formula; space group; method; remark; result
cubic MgAgZnAl; F-43m; r2SCAN; elastically unstable; ρ 5.65 g/cm³
tetragonal Mg2ZrAg; P4/mmm; r2SCAN; -; "normalized volume derivative of the magnetic moment, (V/M)(dM/dV) 1.42; B 69.1 GPa"
orthorhombic Ti6VRh5; Cmmm; r2SCAN; -; "hyperbolic bandwidth 0.00 eV; average interband ε₂ between 800 and 2500 nm 46"
Cu2SiSe3(010) (Cc) covered by NbP(103) (I4_1md); -; r²SCAN+rVV10; -; "shortest interfacial contact distance 2.22 Å; interface dipole (ID) 0.167 eV"